Computed values

tetragonal strontium nickel oxide (Sr2NiO4) (I4/mmm) by r²SCAN+U -> volume of the conventional unit cell (Z = 2) 180.5 Å³
rhombohedral zirconium tungsten nitride (Zr3WN6) (R3) by r²SCAN -> unit cell volume (hexagonal axes) 1512 Å³, number of atoms in the cell 120
tetragonal CaPb4TeSe4 (I4/m) by r²SCAN -> unit cell volume (Z = 2) 601.5 Å³
monoclinic Fe-Co-Ni-Pd compound FeCo4NiPd2 (Cm) by GGA-PBEsol -> cell volume V (32 atoms) 374.9 Å³
Zr2Pd2N (P-3m1) by r²SCAN -> cell volume V 79.05 Å³, number of formula units Z 1
trigonal ordered In0.5Ga0.5N (P3m1) by GGA-PBE -> unit cell volume (4 atoms) 55.63 Å³, volume per atom 13.91 Å³
hexagonal yttrium telluride (YTe) (P-6m2) by LDA -> unit cell volume (Z = 1) 54.86 Å³
Ba8AuN2 (C2/c) by r²SCAN+rVV10 -> cell volume V 2208 Å³, number of atoms in the cell 44
monoclinic strontium copper oxide (Sr4CuO5) (P21/m) by r²SCAN -> volume of the conventional unit cell 323.2 Å³, number of formula units Z 2
La3Rh2ZnGa2 (Amm2) by PET-OMat-S (machine-learned potential) -> cell volume 376.4 Å³, number of formula units Z 2, volume per atom 23.53 Å³
trigonal aluminum indium gallium oxide (Al2InGaO6) (P-3m1) by GGA-PBE -> unit cell volume 105.6 Å³, number of formula units Z 1
orthorhombic Ba-Pd compound Ba2Pd3 (Cmce) by r²SCAN -> unit cell volume 509.2 Å³, number of atoms in the cell 20
orthorhombic Tc-Pd compound TcPd2 (Immm) by GGA-PBEsol -> cell volume V (Z = 2) 85.02 Å³
orthorhombic SeIBr2 (Imm2) by r²SCAN -> conventional cell volume 289.8 Å³, number of atoms in the cell 8, volume per atom 36.23 Å³
cubic calcium iridium silicide (CaIrSi) (P213) by r²SCAN -> unit cell volume (Z = 4) 252.6 Å³, volume per atom 21.05 Å³
Pb3ZnTiGe4O14 (C2) by GGA-PBEsol -> unit cell volume (Z = 2) 624.2 Å³
hexagonal Ca-Ir-In compound CaIr2In9 (P6/mmm) by r²SCAN -> cell volume (Z = 1) 289.0 Å³, volume per atom 24.08 Å³
tetragonal ScSbSe (P4/nmm) by HSE -> cell volume V (6 atoms) 143.6 Å³
orthorhombic lanthanum platinum germanide (LaPtGe2) (Cmcm) by MACE-MPA-0 (machine-learned potential) -> cell volume V (16 atoms) 345.3 Å³
BaWRe2N6 (Amm2) by r²SCAN -> unit cell volume (20 atoms) 287.4 Å³
monoclinic magnesium arsenide (Mg3As2) (C2/m) by GGA-PBE -> cell volume V (Z = 2) 216.1 Å³
tetragonal francium copper fluoride (FrCuF3) (I4/mcm) by vdW-DF2 -> unit cell volume (20 atoms) 379.7 Å³
orthorhombic Ti4Fe2Ir4Pd2ZnGa3 (Fmm2) by MACE-MPA-0 (machine-learned potential) -> unit cell volume 906.9 Å³, number of atoms in the cell 64
hexagonal Pt-Cu compound PtCu15 (P-6m2) by HSE -> volume of the unit cell 196.4 Å³, number of atoms in the cell 16
hexagonal molybdenum thallium telluride (Mo3TlTe3) (P63/m) by PET-OMat-S (machine-learned potential) -> unit cell volume (Z = 2) 378.6 Å³
tetragonal RbMgH2F (P4/mmm) by r²SCAN -> unit-cell volume 68.13 Å³, number of formula units Z 1
tetragonal Ta-Ru compound Ta8Ru (I4/mmm) by r²SCAN+SOC -> volume of the unit cell (18 atoms) 313.7 Å³
monoclinic Fe-Ni compound Fe3Ni7 (C2/m) by MEAM (force field) -> cell volume V 225.7 Å³, number of atoms in the cell 20
tetragonal calcium strontium zirconium oxide (Ca2SrZr3O9) (P4/mmm) by rigid-ion Morse (force field) -> unit cell volume (Z = 1) 212.2 Å³, volume per atom 14.15 Å³
tetragonal Ti-Ru-Cu compound Ti2RuCu (P4/mmm) by LDA -> cell volume 54.48 Å³, number of atoms in the cell 4, volume per atom 13.62 Å³
AlP (Pa-3) by MACE-MPA-0 (machine-learned potential) -> unit-cell volume (Z = 8) 309.0 Å³
orthorhombic Nb-Cr-Sn compound Nb6Cr2Sn (Imm2) by r²SCAN -> volume of the unit cell 303.9 Å³, number of atoms in the cell 18